| Crystal | Space group | Case | Functional | Result |
|---|---|---|---|---|
| Mn$_{3}$Sr$_{2}$O$_{8}$ | No. 12 | - | r²SCAN+U | magnetic moment 0.00 μB/atom |
| ReNaRbBr$_{6}$ | No. 163 | - | r²SCAN+rVV10 | energy above hull 70 meV/atom; cohesive energy 3.15 eV/atom; density 4.11 g/cm³; formation energy with spin-orbit coupling -1.050 eV/atom |
| AlAu$_{4}$Ti | No. 12 | - | r2SCAN meta-GGA | elastic constant (C46) -3.1 GPa |
| (001)-oriented Ga$_{2}$Rh$_{4}$FeY surface | No. 123 | half a layer of YGa termination above 2 Rh | r2SCAN meta-GGA | surface energy 1.87 J/m2 |